First-principles data

SmMnTeO6 in Cc; r2SCAN+U; Mn spin moment magnitude (with SOC, without 4f moments): 3.36 Bohr magnetons; net spin magnetic moment with spin-orbit coupling, excluding 4f moments: 4.00 μB per formula unit